Computed values

Formula  Symmetry  Functional  Remark  Result
Ge2Si  P-3m1, trigonal  DFT (PBEsol)  -  volume of the conventional unit cell 131.6 Å³; number of atoms in the cell 6
PbSb2O6-type calcium metaantimonate  -  r2SCAN meta-GGA  -  volume of the conventional unit cell (Z = 1) 120.6 Å³
BaZnO2 (barium zinc oxide)  P3121, trigonal  r2SCAN meta-GGA  -  volume of the conventional unit cell (12 atoms) 201.5 Å³
HfVSe4  R-3m, rhombohedral  DFT (PBE)  -  volume of the conventional unit cell (hexagonal axes) 393.0 Å³; number of atoms in the cell 18; volume per atom 21.83 Å³
RbAg2LuF6  R3  PBE0  -  volume of the conventional unit cell (hexagonal axes) 532.8 Å³; number of atoms in the cell 30; volume per atom 17.76 Å³
wakefieldite (yttrium vanadate)  -  MACE-MPA-0 (machine-learned potential)  -  volume of the conventional unit cell 334.7 Å³; number of formula units Z 4
β-InGaO3  -  DFT (PBE)  -  volume of the conventional unit cell (20 atoms) 257.5 Å³
ZrO2  P42/nmc  rigid-ion Morse (force field)  doubtful  volume of the conventional unit cell (Z = 2) 66.04 Å³
Li3Mg3GaGe2  P-62m, hexagonal  DFT (PBE)  -  volume of the conventional unit cell 161.1 Å³; number of formula units Z 1; volume per atom 17.90 Å³
Sc4AlN5  I4/mmm, tetragonal  PET-MAD-S 1.6 (machine-learned potential)  -  volume of the conventional unit cell 214.9 Å³; number of formula units Z 2
AlW2  Fmmm, orthorhombic  PET-OMAD-S (machine-learned potential)  -  volume of the conventional unit cell (12 atoms) 183.6 Å³
Zn8SSe7  P3m1, trigonal  r2SCAN meta-GGA  -  volume of the conventional unit cell 357.6 Å³; number of atoms in the cell 16
RaAg2GeS4  I-42m, tetragonal  r²SCAN+rVV10  -  volume of the conventional unit cell 384.3 Å³; number of atoms in the cell 16
Ag2HgGeTe2S2  C2, monoclinic  vdW-DF  -  volume of the conventional unit cell (Z = 2) 466.7 Å³; volume per atom 29.17 Å³
BaZnAl3  I4mm, tetragonal  DFT-LDA  -  volume of the conventional unit cell 214.4 Å³; number of atoms in the cell 10; volume per atom 21.44 Å³
KAuH2  P4/mmm, tetragonal  r2SCAN meta-GGA  -  volume of the conventional unit cell 69.96 Å³; number of atoms in the cell 4
PbMgBr4  I41/a  r²SCAN+rVV10  -  volume of the conventional unit cell (24 atoms) 726.7 Å³
GaAl3As2Sb2  Cm, monoclinic  HSE06 hybrid DFT  -  volume of the conventional unit cell 415.6 Å³; number of formula units Z 2
In2Ga4PAs5  P3m1, trigonal  DFT-LDA  -  volume of the conventional unit cell 282.0 Å³; number of formula units Z 1
Al2Ga4SeS5  Cm, monoclinic  r²SCAN+D3(BJ)  -  volume of the conventional unit cell 530.9 Å³; number of atoms in the cell 24
Ti3VC2Si2  Pm  DFT (PBEsol)  -  volume of the conventional unit cell (Z = 1) 98.66 Å³
Ti4InAl  P-6m2, hexagonal  r2SCAN meta-GGA  -  volume of the conventional unit cell 104.7 Å³; number of formula units Z 1
perovskite KCuF3  I4/mcm  LAK  -  volume of the conventional unit cell (Z = 4) 267.8 Å³
Zr2AlC  R3m  r2SCAN meta-GGA  -  volume of the conventional unit cell (hexagonal axes) 208.7 Å³; number of formula units Z 3
Co4GeSi3  R3, rhombohedral  MACE-MPA-0 (machine-learned potential)  -  volume of the conventional unit cell (hexagonal axes) 267.2 Å³; number of formula units Z 3
GaAs3Sb4Se4Te8  Pm, monoclinic  vdW-DF2  -  volume of the conventional unit cell (20 atoms) 664.3 Å³
Co2AlSi2  P-3m1, trigonal  r2SCAN meta-GGA  -  volume of the conventional unit cell (Z = 1) 60.17 Å³
YSe2  P4/nmm  r2SCAN meta-GGA  -  volume of the conventional unit cell 137.7 Å³; number of atoms in the cell 6; volume per atom 22.95 Å³
LaRhPdSi2  I-4m2  r2SCAN meta-GGA  -  volume of the conventional unit cell 178.4 Å³; number of formula units Z 2
Ga4Al  I4/m, tetragonal  r2SCAN meta-GGA  -  volume of the conventional unit cell 173.3 Å³; number of atoms in the cell 10; volume per atom 17.33 Å³
CsCrSe2  R-3m, rhombohedral  WC  -  volume of the conventional unit cell (hexagonal axes) 303.3 Å³; number of formula units Z 3; volume per atom 25.28 Å³
Hf4Fe3Ir  P4/mmm, tetragonal  DFT (PBEsol)  -  volume of the conventional unit cell 123.2 Å³; number of formula units Z 1